Computed values

Calculations on IrPt (I41/amd, No. 141) with rev-vdW-DF2 yield a unit cell volume (8 atoms) of 118.9 Å³. Calculations on CaCl8Cs3Rb3 (R-3m, No. 166) with r²SCAN+rVV10 yield a unit cell volume (hexagonal axes, Z = 3) of 1759 Å³ and a volume per atom of 39.09 Å³.